The (001) surface of BiAlO3 (Pcca) (9.8 Å film) was studied in LDA, where its surface electron affinity χ equals 3.77 eV.

BaGeMg (P4/nmm) was studied in r2SCAN, where its linear thermal expansion coefficient αa at 300 K equals 17.4 10⁻⁶/K, its linear thermal expansion coefficient αb at 300 K equals 17.4 10⁻⁶/K and its αc(300 K) equals 14.3 10⁻⁶/K.